Simulation summary

Within r2SCAN meta-GGA, LiBC (space group P6_3/mmc) is found to have a zz component of the Li electric-field-gradient tensor in its principal axis system of -0.08 ×10²¹ V/m², an asymmetry parameter of the electric field gradient at Li of 0.00, a magnitude of CQ(Li) of 0.077 MHz, a highest pure quadrupole resonance frequency of lithium of 0.038 MHz, a zz component of the B electric-field-gradient tensor in its principal axis system of 2.90 ×10²¹ V/m² and an asymmetry parameter of the electric field gradient at B of 0.00.